DFT results

## tin lead selenide SnPb3Se4 [Cmmm, No. 65]
GFN1-xTB (tight binding) results
unit cell volume: 399.0 Å³
number of formula units Z: 2

## gold gallium telluride AuGaTe2 [P1, No. 1]
rev-vdW-DF2 results
cell volume V (4 atoms): 114.6 Å³
volume per atom: 28.66 Å³

## CdZnO2 [P4/mmm]
LDA results
cell volume V: 45.93 Å³
number of formula units Z: 1

## W3PN2 [R32, No. 155]
r2SCAN-L results
conventional cell volume (hexagonal axes): 216.8 Å³
number of atoms in the cell: 18